{"compound": "tetragonal Zn2MgCa5", "space_group": "I4/mcm", "method": "r²SCAN", "colour CIELAB (L*)": 91, "colour CIELAB (a*)": 0.00, "colour CIELAB (b*)": 1, "colour CIELAB (C*)": 1}
{"compound": "tetragonal Sn3AuPd4Sr2", "space_group": "P-4m2", "method": "r²SCAN", "colour CIELAB (L*)": 80, "colour CIELAB (a*)": 5, "colour CIELAB (b*)": 10, "colour CIELAB (C*)": 11}
{"compound": "orthorhombic PtGe2", "space_group": "Pnnm", "method": "r²SCAN", "colour CIELAB (L*)": 72, "colour CIELAB (a*)": 0.00, "colour CIELAB (b*)": -6, "colour CIELAB (C*)": 6}
{"compound": "tetragonal AlZrRu2", "space_group": "P4/mmm", "method": "r²SCAN", "colour CIELAB (L*)": 74, "colour CIELAB (a*)": 0.00, "colour CIELAB (b*)": -5, "colour CIELAB (C*)": 5}
{"compound": "tetragonal Al3MnTi4", "space_group": "P4/mmm", "method": "r²SCAN", "colour CIELAB (L*)": 78, "colour CIELAB (a*)": 0.00, "colour CIELAB (b*)": 0.00, "colour CIELAB (C*)": 0.00}
{"compound": "Ca3Y4S8", "space_group": "C2/m", "method": "r²SCAN", "colour CIELAB (L*)": 32, "colour CIELAB (a*)": -3, "colour CIELAB (b*)": -15, "colour CIELAB (C*)": 16}
{"compound": "cubic AgCu4Tm", "space_group": "F-43m", "method": "r²SCAN", "colour CIELAB (L*)": 82, "colour CIELAB (a*)": -5, "colour CIELAB (b*)": 6, "colour CIELAB (C*)": 8}
{"compound": "monoclinic Sn2Zn2Ca", "space_group": "C2/m", "method": "r²SCAN", "colour CIELAB (L*)": 81, "colour CIELAB (a*)": 3, "colour CIELAB (b*)": -3, "colour CIELAB (C*)": 4}
{"compound": "tetragonal Rh5Nb4Ti", "space_group": "P4/mmm", "method": "r²SCAN", "colour CIELAB (L*)": 82, "colour CIELAB (a*)": 0.00, "colour CIELAB (b*)": 3, "colour CIELAB (C*)": 3}
{"compound": "tetragonal Pt4Sc3Ca", "space_group": "P4/mmm", "method": "r²SCAN", "colour CIELAB (L*)": 81, "colour CIELAB (a*)": -6, "colour CIELAB (b*)": 26, "colour CIELAB (C*)": 26}
{"compound": "monoclinic Bi2PtMg8", "space_group": "C2/m", "method": "r²SCAN", "colour CIELAB (L*)": 80, "colour CIELAB (a*)": -2, "colour CIELAB (b*)": -4, "colour CIELAB (C*)": 5}
{"compound": "orthorhombic Pd4HfScSi2", "space_group": "Amm2", "method": "r²SCAN", "colour CIELAB (L*)": 76, "colour CIELAB (a*)": -1, "colour CIELAB (b*)": -1, "colour CIELAB (C*)": 2}
{"compound": "orthorhombic TaHg2F6", "space_group": "Cmmm", "method": "r2SCAN+rVV10", "colour CIELAB (L*)": 68, "colour CIELAB (a*)": 0.00, "colour CIELAB (b*)": 2, "colour CIELAB (C*)": 2}
{"compound": "tetragonal FeNbGe", "space_group": "P4/nmm", "method": "r²SCAN", "colour CIELAB (L*)": 79, "colour CIELAB (a*)": -1, "colour CIELAB (b*)": 4, "colour CIELAB (C*)": 4}
{"compound": "monoclinic AgBa2Sb2", "space_group": "C2/m", "method": "r2SCAN+rVV10", "colour CIELAB (L*)": 71, "colour CIELAB (a*)": 0.00, "colour CIELAB (b*)": 0.00, "colour CIELAB (C*)": 0.00}
{"compound": "tetragonal AuNb8", "space_group": "I4/mmm", "method": "r²SCAN", "colour CIELAB (L*)": 82, "colour CIELAB (a*)": 2, "colour CIELAB (b*)": 5, "colour CIELAB (C*)": 5}
{"compound": "tetragonal ordered RuGa0.2Al0.8", "space_group": "P4/mmm", "method": "r²SCAN", "colour CIELAB (L*)": 62, "colour CIELAB (a*)": 29, "colour CIELAB (C*)": 30}
{"compound": "κ-Mo4Zr9P", "method": "r²SCAN", "colour CIELAB (L*)": 81, "colour CIELAB (a*)": -1, "colour CIELAB (b*)": 2, "colour CIELAB (C*)": 2}
{"compound": "tetragonal Sn2ZnCuCa", "space_group": "I-4m2", "method": "r²SCAN", "colour CIELAB (L*)": 76, "colour CIELAB (a*)": -1, "colour CIELAB (b*)": -7, "colour CIELAB (C*)": 7}
{"compound": "Mg3NbPt12", "space_group": "P4/mmm", "method": "r²SCAN", "colour CIELAB (L*)": 85, "colour CIELAB (a*)": -1, "colour CIELAB (b*)": 4, "colour CIELAB (C*)": 4}
{"compound": "monoclinic Ga4Ba3Ge4", "space_group": "C2/m", "method": "r²SCAN", "colour CIELAB (L*)": 74, "colour CIELAB (a*)": 0.00, "colour CIELAB (b*)": 0.00, "colour CIELAB (C*)": 0.00}
{"compound": "orthorhombic In4CuIrSr2", "space_group": "Amm2", "method": "r²SCAN", "colour CIELAB (L*)": 75, "colour CIELAB (a*)": 2, "colour CIELAB (b*)": -1, "colour CIELAB (C*)": 2}
{"compound": "CaCuZn", "space_group": "C2/m", "method": "r²SCAN", "colour CIELAB (L*)": 87, "colour CIELAB (a*)": -4, "colour CIELAB (b*)": 5, "colour CIELAB (C*)": 6}
{"compound": "Ca3Al4Si6", "space_group": "P-3m1", "method": "r²SCAN", "colour CIELAB (L*)": 72, "colour CIELAB (a*)": 1, "colour CIELAB (b*)": -5, "colour CIELAB (C*)": 5}
{"compound": "Sr3Ir4Ga4", "space_group": "I-43m", "method": "r²SCAN", "colour CIELAB (L*)": 73, "colour CIELAB (a*)": -8, "colour CIELAB (b*)": 8, "colour CIELAB (C*)": 12}
{"compound": "orthorhombic MnTiZr", "space_group": "Imma", "method": "r²SCAN", "colour CIELAB (L*)": 80, "colour CIELAB (a*)": -4, "colour CIELAB (b*)": 7, "colour CIELAB (C*)": 8}
{"compound": "tetragonal AlFeTi2", "space_group": "P4/mmm", "method": "r²SCAN", "colour CIELAB (L*)": 78, "colour CIELAB (a*)": -2, "colour CIELAB (b*)": -1, "colour CIELAB (C*)": 2}
{"compound": "orthorhombic SnPd6Ca5", "space_group": "Immm", "method": "r²SCAN", "colour CIELAB (L*)": 81, "colour CIELAB (a*)": 2, "colour CIELAB (b*)": 12, "colour CIELAB (C*)": 12}
{"compound": "cubic ZnRhTiMg", "space_group": "F-43m", "method": "r²SCAN", "colour CIELAB (L*)": 79, "colour CIELAB (a*)": -3, "colour CIELAB (b*)": 4, "colour CIELAB (C*)": 5}
{"compound": "monoclinic Pd8Ge2Sb", "space_group": "C2/m", "method": "r²SCAN", "colour CIELAB (L*)": 79, "colour CIELAB (a*)": -1, "colour CIELAB (b*)": 6, "colour CIELAB (C*)": 6}
{"compound": "monoclinic Zn2Cu", "space_group": "C2/m", "method": "r²SCAN", "colour CIELAB (L*)": 76, "colour CIELAB (a*)": 12, "colour CIELAB (b*)": -9, "colour CIELAB (C*)": 15}
{"compound": "monoclinic W5V4", "space_group": "C2/m", "method": "r²SCAN", "colour CIELAB (L*)": 80, "colour CIELAB (a*)": 2, "colour CIELAB (b*)": 1, "colour CIELAB (C*)": 2}